Pt2SSe2Te (P3m1) by rev-vdW-DF2 → unit cell volume 131.5 Å³, number of formula units Z 1
zirconium (Fm-3m) by PET-MAD-S 1.6 (machine-learned potential) → conventional cell volume 94.50 Å³, number of atoms in the cell 4
manganous iodide (P-3m1) by vdW-DF-cx → volume of the unit cell 96.93 Å³, number of atoms in the cell 3
VTa2NbN4 (P3m1) by DFT-r2SCAN → unit cell volume 99.10 Å³, number of formula units Z 1, volume per atom 12.39 Å³
zirconium(IV) selenide (P4_2/nmc) by MACE-MPA-0 (machine-learned potential) → conventional cell volume (6 atoms) 146.0 Å³, volume per atom 24.33 Å³
RbRhO2 (R-3m) by DFT-r2SCAN → cell volume (hexagonal axes, 12 atoms) 162.8 Å³
ordered Hf0.5Zr1.5Cu (P4mm) by DFT-HSE06 → volume of the unit cell (6 atoms) 116.3 Å³
V5W3O20 (P1) by r²SCAN+U → volume of the unit cell (28 atoms) 355.0 Å³